Computed values

compound; symmetry; system; method; remark; formation energy [eV/atom]
ZrAg2Zn9; R-3m; -; r²SCAN; -; -0.10
Ti4NiAg; P4/mmm; -; PET-OMat-S (machine-learned potential); -; -0.19
RuAl5; I4/mcm; -; r²SCAN; -; -0.35
MgRhPdZn; F-43m; -; PBEsol; -; -0.55
MgPd2Zn; Cmmm; -; HSE06; doubtful: it includes the strain energy of another functional's geometry; -0.80
Y2GeBr2; R-3m; -; r²SCAN+rVV10; -; -1.70
FeRh4ZnIn2; P4/mmm; -; r²SCAN; -; -0.44
BaCaPtGa; R3m; -; r²SCAN+SOC; -; -0.71
OsSiS; P21/c; -; r²SCAN+rVV10; -; -0.36
Li3YBi2Se6; C2/m; -; r²SCAN; -; -1.20
Ba3GaPu2O9; P3; -; r²SCAN+U; -; -3.07
MgZr(SO4)3; R3c; -; r²SCAN; -; -2.10
Ti5Pd5Pt2; C2/m; -; r²SCAN; -; -0.66
Ba2I3Br; C2/m; -; r²SCAN+rVV10; -; -2.16
InBiS2; C2/m; -; vdW-DF3-opt1; doubtful: it includes the strain energy of another functional's geometry; -0.52
TiNbCo4; Pmma; 2/2 SL; SevenNet-0 (machine-learned potential); -; -0.26